Calculated properties

Ca3S2Te (P-3m1), -2.25% biaxial strain in the (0001) plane, other dimensions held / r2SCAN meta-GGA (remark: without LO-TO splitting) / highest phonon wavenumber at q = 0 (without LO–TO splitting): 312 cm-1
K4Nb2S11 (Pca2_1) / revPBE+D3 / formation enthalpy: -0.96 eV per atom